Calculated properties

At the r2SCAN level, K2NiF4-type calcium orthosilicate in I4/mmm, no. 139 shows a depth of the self-trapped hole's level of 1.49 eV and a hole self-trapping energy of 0.425 eV. At the r2SCAN level, magnesium pyrovanadate in P-1, no. 2 shows a depth of the self-trapped hole's level of 1.90 eV, a hole self-trapping energy of 0.73 eV and a depth of the level of a hole self-trapped on O of 1.90 eV.